Computed values

When Lu₇Cs₂CCl₁₈ (No. 148) is calculated with r²SCAN+rVV10, the magnetic moment is 1.00 μB per formula unit. When Ag4NiF7 (F-43m) is calculated with DFT (r2SCAN) (remark: another spin order may be lower), the magnetic moment is 2.90 μB per formula unit. When Cr3Re (Pm-3n) is calculated with DFT (PBE), the magnetic moment is 0.00 μB per formula unit. When V₃N (No. 167) is calculated with DFT (r2SCAN), the magnetic moment is 0.00 μB per formula unit. When N₂H₈I₄ (No. 12) is calculated with r²SCAN+rVV10, the magnetic moment is 0.00 μB per formula unit. We ran r²SCAN+U on Mn₄SrO₅ (No. 5) and found that its magnetic moment is 5.0 μB per formula unit. We ran DFT (r2SCAN) on NiEr₂Sb₂ (No. 115) (remark: 4f moments left out) and found that its magnetic moment is 0.00 μB per formula unit. We ran DFT (r2SCAN) on PbCdO₃·H₂O (No. 38) and found that its magnetic moment is 0.00 μB per formula unit. When Ta₃NaN₄ (No. 194) is calculated with r²SCAN+rVV10 (remark: the magnetic order is undecided), the magnetic moment is 0.00 μB per formula unit. When ScBeON (No. 156) is calculated with DFT (r2SCAN), the magnetic moment is 0.00 μB per formula unit. We ran DFT (PBEsol) on Al₂ZnW (No. 129) and found that its magnetic moment is 0.00 μB per formula unit. When Pt₃Co₂Fe₃ (No. 71) is calculated with DFT (r2SCAN), the magnetic moment is 14.11 μB per formula unit. When Cd₃Co₂Ni (No. 123) is calculated with PBEsol+SOC (remark: another spin order may be lower), the magnetic moment is 1.82 μB per formula unit. We ran r²SCAN+U on Mg8V5O16 (P-1) and found that its magnetic moment is 0.00 μB per formula unit. We ran r²SCAN+U+rVV10 on CoAgKCl₆ (No. 5) and found that its magnetic moment is 0.00 μB per formula unit. We ran DFT (r2SCAN) on NaZnSiO2(BO3) (I4) and found that its magnetic moment is 0.00 μB per formula unit. When TiAlGe (P-62m) is calculated with rSCAN (remark: another spin order may be lower), the magnetic moment is 0.57 μB per formula unit. We ran DFT (r2SCAN) on ZnNi₄Ti₃ (No. 166) (remark: the magnetic order is undecided) and found that its magnetic moment is 0.00 μB per formula unit. When AuKO (No. 63) is calculated with r²SCAN+rVV10, the magnetic moment is 0.00 μB per formula unit. We ran PBE0 on HfBa₂SiO₆ (No. 225) and found that its magnetic moment is 0.00 μB per formula unit. When Ir₅Ta₄P₅ (No. 82) is calculated with DFT (r2SCAN), the magnetic moment is 0.00 μB per formula unit. We ran hybrid DFT (HSE06) on MnBe₃Te₄ (No. 121) and found that its magnetic moment is 0.00 μB per formula unit. We ran MVS on Np₄O₄IBr₃ (No. 107) (remark: another spin order may be lower) and found that its magnetic moment is 16.00 μB per formula unit. When Mg₄Ca₂Eu₃Ba₃ (No. 139) is calculated with hybrid DFT (HSE06) (remark: not the ground state), the magnetic moment is 23.03 μB per formula unit.